DFT results

| Crystal | Space group | Theory | Average Ti Bader charge [e] | Average Mn Bader charge [e] | Average Co Bader charge [e] | Average Rh Bader charge [e] | Average Si Bader charge [e] |
|---|---|---|---|---|---|---|---|
| Co1 Mn2 Rh1 Si2 Ti2 | P-4m2 | r2SCAN | 1.36 | -0.20 | -0.75 | -1.27 | -0.15 |